Computed values

Formula & Space group & Theory & Median phonon energy weighted by contribution to the resistivity at 77 K [meV] \\
\hline
Hf2PSe2 & R-3m & PBEsol + SOC & 11 \\